According to r²SCAN, Ru₂KGe₂ (space group Fddd) has a magnetic moment per atom of 0.00 μ_B/atom.